r2SCAN meta-GGA predicts that Li5HF4 [R-3m] has a unit cell volume (hexagonal axes) of 237.1 Å³ and a number of formula units Z of 3.

rev-vdW-DF2 gives WMo2S4Se2 [P3m1] a unit cell volume (9 atoms) of 168.3 Å³.